WC predicts that a neutral Ga monovacancy (V$_{Ga}$) (site 2 of 2) in trigonal Al$_3$Ga$_2$InP$_6$ (space group P3m1) (supercell size: 48 atoms, reference: pure elements) (remark: doubtful: it includes the strain energy of another functional's geometry) has an energy of formation of 4.24 eV.
rVV10 gives a neutral Hf monovacancy (V$_{Hf}$) (site 2 of 3) in trigonal Hf$_3$S$_6$Se$_2$Zr (space group P3m1) (supercell size: 48 atoms, reference: pure elements) an energy of formation of 7.04 eV.
rev-vdW-DF2 gives a neutral S monovacancy (V$_{S}$) (site 2 of 5) in monoclinic Cd$_8$S$_5$Te$_3$ (space group Cm) (supercell size: 32 atoms, reference: pure elements) (remark: doubtful: it includes the strain energy of another functional's geometry) an energy of formation of 2.80 eV.
LDA gives neutral antisite Al on the Pt sublattice (Al$_{Pt}$) in tetragonal Al$_2$NiPt (space group I-4m2) (supercell size: 36 atoms, reference: pure elements) (remark: doubtful: it includes the strain energy of another functional's geometry) an energy of formation of 1.61 eV.
PBEsol predicts that neutral antisite Hf on the Ir sublattice (Hf$_{Ir}$) in cubic HfIrPdSc (space group F-43m) (supercell size: 32 atoms, reference: pure elements) has an energy of formation of 3.13 eV.
r2SCAN predicts that a neutral Ag monovacancy (V$_{Ag}$) in triclinic AgCuF$_3$ (space group P-1) (Wyckoff 2i, x = 0.46, y = 0.01, z = 0.75, silver-rich growth) has an energy of formation of 1.04 eV.
r2SCAN gives a neutral Sn vacancy (site 4 of 4) in SrY2Sn9 (space group P4/mmm) (24-atom cell, from the pure elements) (remark: doubtful) an energy of formation of 0.46 eV.
HSE06 predicts that a neutral C interstitial in Fe5Al2 (space group R-3m) (28-atom cell, Fe-rich) (remark: doubtful: it includes the strain energy of another functional's geometry) has an energy of formation of 2.08 eV.